Computed values

Task: estimate the r2SCAN meta-GGA result for CsK2CoO2 in I4/mmm.
Answer: calculated direct band gap 1.29 eV

Q: What does MEAM (force field) give for Li in Fm-3m (+3.6% biaxial strain in the (110) plane, other dimensions held)?
A: The elastic strain energy is 5.047 meV/atom and the mean in-plane stress σ∥ (positive = tensile) is 0.988 GPa.